[HSE06] Sn in place of Si at the interface of TiSi(101) on Si(001), 1.69×10¹⁴ per cm² (remark: an idealized interface; the same calculation in r2SCAN failed its lab check): energy change on moving the impurity from the main interface site to a substitutional site in the silicon interior = 0.34 eV, energy at the substitutional site in the third Si atomic layer relative to the main interface site = 0.24 eV, E(Si site, 2nd atomic layer of Si) − E(main interface site) = 0.21 eV, site energy w.r.t. the main interface site (substituting for Si, 1st TiSi atomic layer) = 0.00 eV, energy difference ΔE (Si site in the bulk-like region of TiSi minus main interfacial site) = 1.55 eV
[HSE06] substitutional Te on the Ge/Si site at the CoSi2(001)/Si0.5Ge0.5(001) interface, 1.62×10¹⁴ atoms/cm² (remark: the contact is strongly strained; a lone dopant may differ; an idealized interface; the same calculation in r2SCAN failed its lab check): energy difference ΔE (Si site in the bulk-like region of Si0.5Ge0.5 minus main interfacial site) = 1.19 eV, energy of the impurity replacing Si in the third atomic layer of Si0.5Ge0.5 with respect to the main interface site = 0.92 eV, site energy w.r.t. the main interface site (substituting for Si, 1st CoSi2 atomic layer) = 0.00 eV, energy difference ΔE (Si site in the bulk-like region of CoSi2 minus main interfacial site) = 0.63 eV
[HSE06] N_Si at the NiSi(010)/Si(001) interface, 1.69×10¹⁴ atoms/cm² (remark: another sort of site lies lower; a nearly equal site gives another shift; a lone dopant may differ; an idealized interface; the same calculation in r2SCAN failed its lab check): energy change on moving the impurity from the main interface site to a substitutional site in the silicon interior = 1.90 eV, energy at the substitutional site in the third Si atomic layer relative to the main interface site = 1.26 eV, energy on the substitutional site in the first atomic layer of Si relative to the main interface site = -0.02 eV, energy difference, interfacial interstitial minus principal interface site = -0.55 eV, site energy w.r.t. the main interface site (substituting for Si, 1st NiSi atomic layer) = 0.00 eV, energy difference ΔE (Si site in the bulk-like region of NiSi minus main interfacial site) = 3.48 eV